Crystal; Symmetry; Functional; Result
HfTiO4; P21/m; PET-MAD-S 1.6+D3(BJ) (machine-learned potential); "conventional cell volume (12 atoms) 127.7 Å³; volume per atom 10.64 Å³"
Pa2PuO7; R-3m; r2SCAN; "conventional cell volume (hexagonal axes) 403.8 Å³; number of atoms in the cell 30"